PBEsol+U, on the structure from r2SCAN, of the electrons alone, at long wavelengths predicts that MgInCrS4 (space group Imma) has a n$_{max}$ − n$_{min}$ of 0.148 and a refr. index of 2.686.
r2SCAN predicts that lithium gold sulfide (Li$_{3}$AuS$_{2}$) (space group Ibam, orthorhombic) has a root-mean-square displacement of sulfur atoms along a at 298 K of 0.105 Å, an RMS atomic displacement (S, b axis, 298 K) of 0.107 Å and a r.m.s. amplitude of thermal vibration of S along the c-axis at T = 298 K of 0.108 Å.
r2SCAN gives ordered ZnSe$_{0.5}$S$_{0.5}$ (space group P$\bar{4}$m2, tetragonal) a 3d-projected electron count per Zn site in the occupied bands of 10, a Zn 3d-band center vs. VBM (occupied states) of -6.33 eV, a 4p-projected electron count per Se site in the occupied bands of 5.2, a Se 4p-band center vs. VBM (occupied states) of -2.36 eV, a 3p-projected electron count per S site in the occupied bands of 5.2 and a S 3p-band center vs. VBM (occupied states) of -2.84 eV.
r2SCAN+SOC gives InSiTe$_{3}$ (space group P$\bar{3}$1m, trigonal) (remark: The undoped crystal's own electrons and holes change the coefficient by 10 μV/K or more up to 10¹⁸ per cm³ at 600 K and up to 10¹⁹ at 900 K, and the second set's often at heavier doping and lower temperature too. Those values, of which some even have their sign reversed, hang on the gap, and on giving electrons and holes the same relaxation time. r2SCAN usually makes a gap too narrow. HSE06 gives these bands a gap of 0.81 eV) a Seebeck coefficient at zero doping and T = 300 K of 30 μV K⁻¹, a Seebeck coefficient at zero doping and T = 600 K of -99 μV K⁻¹ and a Seebeck coefficient at zero doping and T = 900 K of -134 μV K⁻¹.
r2SCAN+D3(BJ) predicts that HfSe$_{2}$Br$_{2}$ (space group C2/m, monoclinic) has a heat of formation of -1.35 eV per atom.
r2SCAN gives the La-In compound La$_{2}$In (space group Cmcm, orthorhombic) a principal EFG component V$_{zz}$ at the In site of 13.1 ×10²¹ V/m², an asymmetry parameter η of the In EFG tensor of 0.33, an abs(C$_{Q}$) for In of 244 MHz and a highest nuclear quadrupole resonance frequency of indium of 40.3 MHz.
r2SCAN+rVV10 gives CsCl-type TlI (space group Pm$\bar{3}$m, cubic) a 6s-projected electron count per Tl site in the occupied bands of 1.9, a Tl 6s-band center vs. VBM (occupied states) of -4.20 eV, a 6p-projected electron count per Tl site in the occupied bands of 0.9, a 5p-projected electron count per I site in the occupied bands of 5.2 and an I 5p-band center vs. VBM (occupied states) of -1.34 eV.
r2SCAN with HSE06 band edges predicts that a vacant fluorine site (Va$_\text{F}$) in strontium zirconium fluoride (SrZrF$_{6}$) (space group Cmme, orthorhombic) (Wyckoff position 16o (0.19, 0.13, 0.74)) has a spectral width of the emission at T = 300 K (h⁺ capture, initial q = 0) of 0.79 eV.
r2SCAN+rVV10 with HSE06 band edges predicts that rhombohedral CdCN$_{2}$ (11$\bar{2}$0) with a hexagonal NbN (10$\bar{1}$0) overlayer, lattice match 2 (remark: this method failed a lab check: a barrier's change between two metals on one substrate) has a Schottky barrier to the conduction band of 2.76 eV and a Schottky barrier to the valence band of 0.834 eV.
r2SCAN predicts that Ag2BeSnSe4 (space group I-42m) has a heat of formation of -0.41 eV per atom.
r2SCAN gives the Au-In-Al compound Au$_{8}$In$_{2}$Al (space group Immm, orthorhombic) a B$_{0}$ of 81 GPa.
r2SCAN predicts that Ba2PtGaAl2 (space group P4mm) has a real dielectric function ε$_{1}$(633 nm) of -4.4 and an Im(ε) at 633 nm of 18.
r2SCAN gives the Mn-Fe compound MnFe$_{3}$ (space group I4/mmm, tetragonal) a reflectance at 450 nm of 45 %, a reflectance at 550 nm of 46 %, a reflectance at 633 nm of 47 % and a reflectance at 650 nm of 48 %.
r2SCAN+U predicts that URb$_{2}$I$_{5}$Cl (space group I4mm, tetragonal) has a maximum local spin magnetic moment μ$_{spin}$ within a sphere of 1.91 Bohr magnetons.
r2SCAN gives the Y-Ag-Au compound Y$_{3}$Ag$_{2}$Au (space group P$\bar{3}$m1, trigonal) an interband ε$_{2}$ at 0.5 eV of 69, an interband ε$_{2}$ at 0.75 eV of 55, an interband ε$_{2}$ at 1 eV of 24, an interband ε$_{2}$ at 1.25 eV of 11, an interband ε$_{2}$ at 1.5 eV of 6.8 and an interband ε$_{2}$ at 2 eV of 5.7.
r2SCAN+rVV10 gives the Yb-Bi compound YbBi$_{2}$ (space group Cmcm, orthorhombic) a ρλ product along the least favorable axis of 58.4 ×10⁻¹⁶ Ω m².
r2SCAN+SOC gives AuAgTeSe$_{3}$ (space group P2$_{1}$/m, monoclinic) (remark: The undoped crystal's own electrons and holes change the coefficient by 10 μV/K or more up to 10¹⁹ per cm³ at 300 K, up to 10²⁰ at 600 K and up to 10²⁰ at 900 K, and the second set's often at heavier doping and lower temperature too. Those values hang on the overlap, and on giving electrons and holes the same relaxation time. r2SCAN can close a real gap. HSE06 gives these bands a gap of 0.28 eV) a S (undoped, highest-σ direction, 300 K) of -74 μV K⁻¹, a S (undoped, highest-σ direction, 600 K) of -82 μV K⁻¹, a S (undoped, highest-σ direction, 900 K) of -92 μV K⁻¹, a thermoelectric power of the undoped crystal along its second-best conducting axis at 300 K of 117 μV K⁻¹, a thermoelectric power of the undoped crystal along its second-best conducting axis at 600 K of 104 μV K⁻¹ and a thermoelectric power of the undoped crystal along its second-best conducting axis at 900 K of 83 μV K⁻¹.
r2SCAN gives Sc5RuAu4 (space group P4/mmm) a bare plasma frequency ω$_{pl}$ of 5.03 eV, a √⟨v_F²⟩ of 5.47 ×10⁵ m/s, a bulk resistivity × electron mean free path of 11.5 ×10⁻¹⁶ Ω m², a minimum plasma frequency of 4.96 eV, a maximum Drude plasma frequency of 5.18 eV and a resistivity scaling figure of merit ρλ for the best axis of 11.5 ×10⁻¹⁶ Ω m².
r2SCAN+U predicts that FeGaIrO6 (space group P-31c) has a magnetic moment per atom of 0.00 μB/atom.
r2SCAN predicts that AlCs$_{2}$Te$_{3}$O$_{12}$ (space group R$\bar{3}$m, rhombohedral) has a closest Te–O contact distance of 1.87 Å, a closest Al–O contact distance of 1.90 Å and a closest Cs–O contact distance of 3.08 Å.
PBEsol gives a neutral vacant titanium site (Va$_\text{Ti}$) (site 1 of 2) in Ti$_{2}$ZrGeO$_{8}$ (space group Cmm2, orthorhombic) (simulation box of 48 atoms) a net spin magnetization integrated over the cell of 2.004 Bohr magnetons and a maximum local spin moment of 0.444 Bohr magnetons.
B3LYP predicts that barium calcium tin oxide (BaCaSn$_{3}$O$_{8}$) (space group Cm, monoclinic) has a computed electronic band gap of 4.11 eV.
HSE06+SOC gives RhAsP (space group P21/c) an intrinsic carrier density at 600 K of 4.5e+16 cm⁻³ and an intrinsic carrier density at 900 K of 1.4e+18 cm⁻³.
r2SCAN+U predicts that potassium cobalt protactinium oxide (K$_{2}$Co$_{2}$PaO$_{6}$) (space group P1, triclinic) has a hole effective density of states (Nv) at 300 K of 3.6e+20 cm⁻³, a VB1–VB2 splitting in the spin channel of the VBM of 0.15 eV and a splitting between the highest spin-up and highest spin-down valence states of 0.40 eV.